First-principles data

We ran r²SCAN on MgNi11 in P4/mmm, #123 and found that its formation energy is 0.00 eV per atom.
When CsK2Au3Sb2 in R-3m, #166 is calculated with r²SCAN, the volume is 32.3 Å³ per atom.